First-principles data

NbW3Mo2 [P4/mmm] by WC (remark: doubtful: it includes the strain energy of another functional's geometry) => formation energy from the elements -0.06 eV per atom
monoclinic La6SbAs2S3 [C2/m] by r²SCAN+rVV10 (remark: metallic, and in good metals electrons carry most of the heat) => ratio of bulk modulus to shear modulus 1.76, longitudinal sound velocity 4.73 km s⁻¹, shear sound velocity 2.69 km s⁻¹, average sound speed v_avg 2.99 km s⁻¹, Debye temp. 292 K, minimum phonon thermal conductivity 0.61 W/m·K
orthorhombic K2B2S5 [Pnma] by r²SCAN+rVV10 => nearest-neighbour B–S distance 1.76 Å, nearest-neighbour K–S distance 3.13 Å
BaGeSi [Pmmm] by r²SCAN => Ba-5d N(E_F) per eV per Ba atom 0.36, Ge-4s N(E_F) per eV per Ge atom 0.045, Ge-4p N(E_F) per eV per Ge atom 0.38, Si-3p N(E_F) per eV per Si atom 0.19
monoclinic Rb2PaUSe4 [P2/m] by r²SCAN+rVV10 => mean atomic volume 30.9 Å^3/atom
amorphous Hf63Y27Si10 oxide by r²SCAN+rVV10 (remark: a learned potential made the glass) => Cahill-Pohl lower limit to the thermal conductivity at 300 K 0.92 W/m·K, κ_min (Cahill-Pohl, high-T limit) 1.0 W/m·K, longitudinal sound velocity 4.93 km s⁻¹, shear wave velocity 2.55 km s⁻¹
monoclinic Cu2HgGeTeSe3 [Cm], (001) slab, terminated by a half-occupied layer of Cu, with 2 Se beneath and, on the other side, terminated by a half-occupied layer of Cu, with Te beneath by r²SCAN+rVV10 => average surface formation energy 0.44 J m⁻², mean tensile surface stress averaged over in-plane directions 0.2 N/m
Sr2Ni5Ge4 [C2/m] by r²SCAN => plasma frequency 3.12 eV, rms band velocity at the Fermi level 3.66 ×10⁵ m/s, electrical resistivity times electron MFP 20.3 ×10⁻¹⁶ Ω m², ħω_p,min 1.93 eV, highest plasma frequency ω_p in any direction 4.15 eV, resistivity–mean free path product along the best axis 12.0 ×10⁻¹⁶ Ω m²
triclinic CuCdCl4·4H2O [P-1] by r²SCAN+rVV10 => nearest-neighbour O–H distance 0.97 Å, nearest-neighbour Cu–O distance 1.93 Å, nearest-neighbour H–Cl distance 2.25 Å, nearest-neighbour Cu–Cl distance 2.32 Å, nearest-neighbour Cd–Cl distance 2.60 Å
CdO [Pm-3m], holes by HSE06 + SOC => peak τ-scaled power factor σS²/τ at 300 K 19 ×10¹⁰ W/(m K² s), peak τ-scaled power factor σS²/τ at 600 K 45 ×10¹⁰ W/(m K² s), peak τ-scaled power factor σS²/τ at 900 K 55 ×10¹⁰ W/(m K² s)
monoclinic lead titanium oxide [C2/c], vacancy on the titanium sublattice (V_Ti), site 4e at 0 0.7 0.25, in the growth that favours it most by r²SCAN with HSE06 band edges => formation energy with the Fermi level at midgap 1.56 eV
orthorhombic ZrVNi [Amm2] by r²SCAN => nearest-neighbour V–Ni distance 2.40 Å, closest V–V contact distance 2.43 Å, nearest-neighbour Zr–Ni distance 2.80 Å